Task: estimate the r2SCAN meta-GGA result for Ca2Rh3CuSn4 in P-4m2.
Answer: perceptual lightness L* 79, CIE 1976 a* coordinate 0.00, b* (CIELAB color) 12 and chroma C* 12

Q: What does r2SCAN meta-GGA give for Rh6Ir2Pt in C2/m?
A: The perceptual lightness L* is 92, the CIE 1976 a* coordinate is -1, the b* (CIELAB color) is 3 and the chroma C* is 3.

Task: estimate the r2SCAN meta-GGA result for YbCd2 in P63/mmc.
Answer: perceptual lightness L* 87, CIE 1976 a* coordinate -2, b* (CIELAB color) 3 and chroma C* 4

Q: What does r2SCAN meta-GGA give for Co2Ni7 in P-31m?
A: The perceptual lightness L* is 85, the CIE 1976 a* coordinate is 1, the b* (CIELAB color) is -1 and the chroma C* is 2.

Task: estimate the r2SCAN meta-GGA result for Hf2Rh3In in P-3m1.
Answer: perceptual lightness L* 67, CIE 1976 a* coordinate 1, b* (CIELAB color) -5 and chroma C* 5

Task: estimate the r2SCAN+rVV10 result for telluronevskite (Bi3TeSe2).
Answer: perceptual lightness L* 81, CIE 1976 a* coordinate -1, b* (CIELAB color) -7 and chroma C* 7

Q: What does r2SCAN meta-GGA give for TiVW in P4/nmm?
A: The perceptual lightness L* is 79, the CIE 1976 a* coordinate is 0.00, the b* (CIELAB color) is 4 and the chroma C* is 4.

Q: What does r2SCAN meta-GGA give for Ti2NiIrCu2Al2 in P-4m2?
A: The perceptual lightness L* is 75, the CIE 1976 a* coordinate is 4, the b* (CIELAB color) is 4 and the chroma C* is 6.